Calculated properties

Compound, Symmetry, Case, Theory, Remark, Result
Cu4YGe2, "Cmmm, orthorhombic", -, r2SCAN, -, unscreened intraband plasma energy 6.10 eV; smallest principal Drude plasma energy ħω_p 5.51 eV; lowest plasmon energy 15.28 eV; plasmonic figure of merit −ε′/ε″ at 633 nm 0.20; αs (opaque sample) 37 %; luminous transmittance of a 10 nm thick film 32 %
SnZr3, "Cmcm, orthorhombic", -, optPBE-vdW, doubtful: it includes the strain energy of another functional's geometry, formation energy per atom -0.35 eV/atom
Na2SrI4, Imma, -, r2SCAN+rVV10, -, distance to the convex hull 40 meV per atom; cohesive energy Ec 3.07 eV/atom; volumetric mass density 3.64 g/cm3; ΔHf (incl. SOC) -1.618 eV/atom
P-3m1 SnSe2 (0001)/F-43m ZnSe (111)A heterojunction, -, -, r2SCAN+rVV10 with HSE06 band edges, -, valence-band offset (SnSe2 minus ZnSe) -0.886 eV; conduction-band offset (SnSe2 minus ZnSe) -1.96 eV
CaFe2(SeO3)4, P1, -, r2SCAN+U, -, distance to the convex hull 4 meV per atom; volumetric mass density 4.21 g/cm3
TlLiHPO3, "C2, monoclinic", "S at the O position (S_O), Wyckoff position 4c at (0.15, 0.56, 0.59), chemical potentials set by the host's decomposition phases", r2SCAN+rVV10 with HSE06 band edges, further charges may be stable, "E_f(q = +1, EF = E_VBM) -0.39 eV; E_f(q = 0, EF = E_VBM) 0.83 eV"
Pt3Zr2, "Cmcm, orthorhombic", -, r2SCAN, -, atomic volume 18.0 Å^3/atom
Sr2Cu0.5Pd0.5O3, Immm, random alloy, r2SCAN, -, average sphere-integrated spin moment magnitude per Cu atom 0.49 μ_B
Ba2Pd3PtSn4, P-4m2, -, r2SCAN, -, mean Ba Bader volume 26.0 Å3; mean Pd Bader volume 24.0 Å3; mean Pt Bader volume 26.3 Å3; mean Sn Bader volume 23.7 Å3
InZn2Sb2, "P-3m1, trigonal", "(11-20)-oriented surface, 8.6 Å slab", r2SCAN, -, average nearest-neighbor distance 2.738 Å; vertical distance between the film's topmost and bottommost nuclei 7.312 Å; minimum atomic pair distance r_min 2.581 Å
C5H5CdCl3N4, P21/c, -, r2SCAN+rVV10, -, me* (DOS) 4.4 mₑ; conduction-band effective DOS at 300 K 2.3e+20 cm^-3; spacing of the two lowest CBs 0.00 eV; effective mass of holes 6.9 mₑ; density of states effective mass of holes 6.2 mₑ; NV (300 K) 3.8e+20 cm^-3
Au5La, "P6/mmm, hexagonal", -, r2SCAN, -, real part of the relative permittivity at 633 nm -5.2; imaginary permittivity ε″ at 633 nm 11